First-principles data

According to r2SCAN with HSE06 band edges, oxygen-site chlorine (ClO) in CaC2O4 [Pmna, No. 53] (4h site at (0, 0.47, 0.18)) has a unpaired electrons (charge +1) of 0.00 and a unpaired electrons (charge 0) of 1. At the r2SCAN with HSE06 band edges level, W on Sb's site in Mg4Sb2O9 [P-3c1] (remark: further charges may be stable) shows a unpaired electrons (charge +1) of 0.00 and a unpaired electrons (charge 0) of 1. At the r2SCAN with HSE06 band edges level, a sulfur antisite on the gallium site (SGa) in Ga5As3S3 [Pmm2, No. 25] (2h site at (0.5, 0.17, 0.5)) shows a unpaired electrons (charge +1) of 0.00, a unpaired electrons (charge 0) of 1, a unpaired electrons (charge -1) of 0.00, a unpaired electrons (charge -2) of 1 and a unpaired electrons (charge -3) of 0.00. At the r2SCAN with HSE06 band edges level, a vacant tantalum site (VTa) in wolframite InTaO4 (remark: further charges may be stable) shows a unpaired electrons (charge +2) of 1, a unpaired electrons (charge 0) of 1, a unpaired electrons (charge -1) of 2, a unpaired electrons (charge -4) of 1 and a unpaired electrons (charge -5) of 0.00. At the r2SCAN with HSE06 band edges level, O vacancy in Sr6YAl(BO3)6 [R-3] (site 18f at 0.01 0.26 0.2) shows a unpaired electrons (charge +2) of 0.00, a unpaired electrons (charge 0) of 0.00, a unpaired electrons (charge -1) of 1 and a unpaired electrons (charge -2) of 0.00. According to r2SCAN with HSE06 band edges, magnesium-site cobalt (CoMg) in rocksaline MgMoN2 has a unpaired electrons (charge 0) of 3 and a unpaired electrons (charge -1) of 2. According to r2SCAN+rVV10 with HSE06 band edges, indium-site nickel (NiIn) in In7AlAs8 [F-43m, No. 216] (4a (0, 0, 0)) has a unpaired electrons (charge 0) of 3 and a unpaired electrons (charge -1) of 2. According to r2SCAN+rVV10 with HSE06 band edges, As on S's site in TiS3 [P21/m] (site 2e at 0.03 0.25 0.82) (remark: further charges may be stable) has a unpaired electrons (charge +3) of 0.00, a unpaired electrons (charge +1) of 0.00, a unpaired electrons (charge 0) of 1 and a unpaired electrons (charge -1) of 0.00. According to r2SCAN with HSE06 band edges, a vacant strontium site (VSr) in K2NiF4-type Sr2SnO4 [I4/mmm, No. 139] has a unpaired electrons (charge +1) of 1, a unpaired electrons (charge 0) of 0.00, a unpaired electrons (charge -1) of 1 and a unpaired electrons (charge -2) of 0.00. According to r2SCAN with HSE06 band edges, an yttrium self-interstitial (Y_{i}) in rhombohedral YOF (remark: further charges may be stable) has a unpaired electrons (charge +3) of 0.00, a unpaired electrons (charge +2) of 1, a unpaired electrons (charge 0) of 1 and a unpaired electrons (charge -1) of 0.00. At the r2SCAN+rVV10 with HSE06 band edges level, N on Te's site in rock-salt SrTe [Fm-3m] (remark: further charges may be stable) shows a unpaired electrons (charge +2) of 1, a unpaired electrons (charge 0) of 1 and a unpaired electrons (charge -1) of 0.00. According to r2SCAN with HSE06 band edges, indium-site tin (SnIn) in stannite CuZn2InSe4 has a unpaired electrons (charge +1) of 0.00 and a unpaired electrons (charge 0) of 1. According to r2SCAN with HSE06 band edges, titanium-site vanadium in brookite TiO2 [Pbca, No. 61] has a unpaired electrons (charge +1) of 0.00, a unpaired electrons (charge 0) of 1 and a unpaired electrons (charge -1) of 2. According to r2SCAN with HSE06 band edges, barium-site yttrium (YBa) in witherite (BaCO3) [Pnma, No. 62] has a unpaired electrons (charge +1) of 0.00, a unpaired electrons (charge 0) of 1 and a unpaired electrons (charge -1) of 0.00. At the r2SCAN+rVV10 with HSE06 band edges level, a germanium antisite on the tellurium site (GeTe) in Sc2GeTe4 [C2/m, No. 12] (4i position, fractional coordinates 0.37, 0, 0.02) (remark: further charges may be stable) shows a unpaired electrons (charge +2) of 0.00, a unpaired electrons (charge -1) of 1 and a unpaired electrons (charge -2) of 0.00. At the r2SCAN+rVV10 with HSE06 band edges level, an antimony self-interstitial (Sb_{i}) in BiSb3Te6 [Cm, No. 8] (remark: further charges may be stable) shows a unpaired electrons (charge +3) of 0.00 and a unpaired electrons (charge 0) of 1.